{"compound": "orthorhombic MoHf", "space_group": "No. 35", "method": "DFT (PBEsol)", "volume of the conventional unit cell [Å³]": 215.2, "number of formula units Z": 6, "volume per atom [Å³]": 17.93}
{"compound": "tetragonal NiPt6Ru", "space_group": "No. 123", "method": "SOGGA", "unit-cell volume (8 atoms) [Å³]": 112.8, "volume per atom [Å³]": 14.11}
{"compound": "Mo4Cr2B", "space_group": "Fd-3m", "method": "DFT (PBE)", "unit cell volume [Å³]": 1514, "number of atoms in the cell": 112}
{"compound": "magnetoplumbite (Fe12PbO19)", "method": "HSE06+D3", "remark": "D3 may have made this false", "unit cell volume (Z = 2) [Å³]": 680.3}